Cu3Se4 (C2/m, No. 12)
functional: r²SCAN
energy above hull: 78 meV/atom
cohesive energy: 3.21 eV/atom
states at Fermi level: 0.53 per eV per atom
unenhanced Sommerfeld coefficient: 8.75 mJ/(mol K²)
density: 6.45 g/cm³

PuPd2GeSi (I4mm, No. 107)
functional: r²SCAN
energy above hull: 0.0 meV/atom
cohesive energy: 4.77 eV/atom
states at Fermi level: 0.85 per eV per atom
unenhanced Sommerfeld coefficient: 9.95 mJ/(mol K²)
density: 10.33 g/cm³
formation energy with spin-orbit coupling: -0.764 eV/atom

Au5InGe (P4/mmm, No. 123)
functional: r²SCAN
energy above hull: 63 meV/atom
cohesive energy: 3.36 eV/atom
states at Fermi level: 0.31 per eV per atom
unenhanced Sommerfeld coefficient: 5.18 mJ/(mol K²)
density: 14.78 g/cm³
formation energy with spin-orbit coupling: -0.017 eV/atom

La5Ir2Pt2 (Cmce, No. 64)
functional: r²SCAN
energy above hull: 38 meV/atom
cohesive energy: 5.98 eV/atom
states at Fermi level: 0.52 per eV per atom
unenhanced Sommerfeld coefficient: 11.07 mJ/(mol K²)
density: 10.43 g/cm³
formation energy with spin-orbit coupling: -0.921 eV/atom

HfPdSn (P63mc)
functional: r²SCAN
energy above hull: 100 meV/atom
cohesive energy: 5.25 eV/atom
states at Fermi level: 0.19 per eV per atom
unenhanced Sommerfeld coefficient: 1.35 mJ/(mol K²)
density: 11.19 g/cm³
formation energy with spin-orbit coupling: -0.671 eV/atom

Sc3O2S2 (C2/m)
functional: r²SCAN
energy above hull: 64 meV/atom
cohesive energy: 6.31 eV/atom
states at Fermi level: 0.39 per eV per atom
unenhanced Sommerfeld coefficient: 6.44 mJ/(mol K²)
density: 3.45 g/cm³

Ir2MnAl (P4/mmm)
functional: r²SCAN
energy above hull: 26 meV/atom
cohesive energy: 6.01 eV/atom
states at Fermi level: 0.41 per eV per atom
unenhanced Sommerfeld coefficient: 3.92 mJ/(mol K²)
density: 14.1 g/cm³
formation energy with spin-orbit coupling: -0.719 eV/atom

CaAu2Zn2 (P4/nmm, No. 129)
functional: r²SCAN
energy above hull: 24 meV/atom
cohesive energy: 2.90 eV/atom
states at Fermi level: 0.36 per eV per atom
unenhanced Sommerfeld coefficient: 4.30 mJ/(mol K²)
density: 9.38 g/cm³
formation energy with spin-orbit coupling: -0.536 eV/atom